{"compound": "Pm-3m HoHg(111) on P63/mmc Ru(0001)", "method": "r²SCAN+rVV10", "ideal work of separation (W_sep) [J/m^2]": 3.23, "shortest film–substrate distance [Å]": 2.68, "V_CPD [eV]": -2.21}